DFT results

Crystal	Symmetry	System	Method	Mean atomic volume [Å³/atom]
ZrTiVS₆ (zirconium titanium vanadium sulfide)	Cm	-	rVV10	20.2
NiGa₂Se₄ (nickel gallium selenide)	P-42m	-	SCAN+rVV10	23.2
MgSc₄Al₅ intermetallic	P4/mmm	-	PBEsol	18.8
Sc₂CoZn intermetallic	Cmcm	-	r²SCAN	17.1
Mg₂Pt₄B (magnesium platinum boride)	Cmmm	(001)-plane biaxial strain: -2%	PET-OMAD-S (machine-learned potential)	14.3
NaLiRu₂O₆ (sodium lithium ruthenium oxide)	C2	-	PBEsol	11.1
Ti₂CAs	P6₃/mmc	-	r²SCAN	13.3
La2Se3	P21/m	-	r²SCAN+rVV10	30.2